DFT results

According to r2SCAN meta-GGA, Cu3PSe4 in I-42m (remark: without LO-TO splitting) has a highest zone-center phonon of 354 cm-1.
At the DFT (PBEsol) level, Cd2HgZnTe4 in P3m1 (remark: without LO-TO splitting) shows a highest zone-center phonon of 178 cm-1.